Calculated properties

With EAM (force field), we obtain for PtPdCo4 [F-43m] a volume of the unit cell of 296.4 Å³ and a number of atoms in the cell of 24. Calculations on carbon (C) [No. 227] with Tersoff (force field) yield a volume of the unit cell (8 atoms) of 45.34 Å³. With MACE-MPA-0 (machine-learned potential), we obtain for Mg2GeZnO4 [No. 38] a volume of the unit cell (Z = 2) of 223.1 Å³. Calculations on AlAuHf [No. 38] with DFT-HSE06 yield a volume of the unit cell of 108.5 Å³ and a number of atoms in the cell of 6. Calculations on PbHfSrBaO6 [No. 47] with MACE-MPA-0 (machine-learned potential) yield a volume of the unit cell (Z = 1) of 152.6 Å³ and a volume per atom of 15.26 Å³. With DFT-HSE06, we obtain for Be2Si2P3Bi [No. 5] a volume of the unit cell (16 atoms) of 298.9 Å³ and a volume per atom of 18.68 Å³. With DFT-HSE06, we obtain for Sc2HfGa [P4/mmm] a volume of the unit cell (4 atoms) of 84.83 Å³. Calculations on germanium (Ge) with DFT-PBEsol yield a volume of the unit cell (8 atoms) of 184.1 Å³. Calculations on Sn2CdCaLi4 [No. 166] with PBE+rVV10L yield a volume of the unit cell (hexagonal axes, Z = 3) of 486.6 Å³. Calculations on SiB5C [No. 12] with DFT-PBE yield a volume of the unit cell of 248.1 Å³, a number of formula units Z of 4 and a volume per atom of 8.860 Å³. Calculations on Al2Ag2MgSr [No. 12] with DFT-HSE06 yield a volume of the unit cell of 273.1 Å³ and a number of atoms in the cell of 12. Calculations on PbGe2Se3 [No. 71] with SevenNet-l3i5 (machine-learned potential) yield a volume of the unit cell (Z = 2) of 303.7 Å³ and a volume per atom of 25.31 Å³. With DFT-PBEsol, we obtain for 4H-carborundum a volume of the unit cell of 82.67 Å³ and a number of formula units Z of 4. With DFT-r2SCAN, we obtain for AgCsBr2 [No. 166] a volume of the unit cell (hexagonal axes, Z = 3) of 404.7 Å³ and a volume per atom of 33.72 Å³. With DFT-r2SCAN, we obtain for K2RbP [No. 225] a volume of the unit cell (Z = 4) of 509.4 Å³. With DFT-r2SCAN, we obtain for Hg3TeS2 [No. 5] a volume of the unit cell (24 atoms) of 690.0 Å³. With r2SCAN+rVV10, we obtain for AlNi5Se2 [No. 139] a volume of the unit cell of 229.2 Å³ and a number of atoms in the cell of 16. With DFT-PBEsol, we obtain for Al3Hf5 [No. 140] a volume of the unit cell of 618.8 Å³ and a number of atoms in the cell of 32. Calculations on L10 AuCu [P4/mmm] with DFT-PBE yield a volume of the unit cell of 30.00 Å³ and a number of formula units Z of 1. Calculations on Cs2Ba3(P2O7)2 [P212121] with DFT-PBE yield a volume of the unit cell (Z = 4) of 1696 Å³. Calculations on In2B2P3As [P3m1] with r2SCAN+rVV10 yield a volume of the unit cell (Z = 1) of 143.2 Å³ and a volume per atom of 17.90 Å³. With rev-vdW-DF2, we obtain for Sn5BiSe6 [No. 2] a volume of the unit cell (Z = 2) of 654.5 Å³. With DFT-r2SCAN, we obtain for SnScTe2 [No. 166] a volume of the unit cell (hexagonal axes) of 362.9 Å³ and a number of atoms in the cell of 12. With DFT-r2SCAN, we obtain for Mg3O2 [No. 164] a volume of the unit cell of 468.0 Å³ and a number of formula units Z of 8. With PET-OMat-S (machine-learned potential), we obtain for Zn3Be2S2Te3 [No. 160] a volume of the unit cell (hexagonal axes) of 695.6 Å³ and a number of formula units Z of 3. Calculations on Hf2Ti3C2N3 [No. 44] with MACE-MPA-0 (machine-learned potential) yield a volume of the unit cell (20 atoms) of 214.8 Å³ and a volume per atom of 10.74 Å³. With DFT-r2SCAN, we obtain for CoMn2Sb [No. 129] a volume of the unit cell of 117.4 Å³ and a number of formula units Z of 2. Calculations on Pd8Ru [No. 139] with DFT-r2SCAN yield a volume of the unit cell of 269.5 Å³ and a number of atoms in the cell of 18. Calculations on GaNaF4 [No. 166] with DFT (LDA) yield a volume of the unit cell (hexagonal axes, Z = 3) of 190.6 Å³ and a volume per atom of 10.59 Å³. Calculations on V2Zr3CN4 [No. 156] with DFT-PBEsol yield a volume of the unit cell (Z = 1) of 107.4 Å³. With PET-OMat-S+D3(BJ) (machine-learned potential), we obtain for Ni3Rb2S4 [No. 69] a volume of the unit cell (Z = 4) of 765.4 Å³. Calculations on Pt2Ru4NbTa [No. 139] with DFT-HSE06 yield a volume of the unit cell of 232.9 Å³, a number of formula units Z of 2 and a volume per atom of 14.56 Å³.